First-principles data

HSE06+SOC run on yttrium aluminum carbide Y3AlC [Pm-3m, cubic] finished: 300 K thermoelectric power (TEP) without doping = -32 μV/K, 600 K thermoelectric power (TEP) without doping = -30 μV/K, 900 K thermoelectric power (TEP) without doping = -23 μV/K